* BaPt2B2 (space group No. 139): r2SCAN meta-GGA conventional cell volume 177.5 Å³, number of formula units Z 2
* Ba3MgIr2 (space group Fd-3m): r2SCAN+rVV10 conventional cell volume (96 atoms) 2624 Å³, volume per atom 27.33 Å³
* TaNb8 (space group I4/mmm): r2SCAN meta-GGA conventional cell volume 324.7 Å³, number of atoms in the cell 18, volume per atom 18.04 Å³
* Cd6S3SeTe2 (space group No. 156): DFT-LDA conventional cell volume (12 atoms) 324.6 Å³, volume per atom 27.05 Å³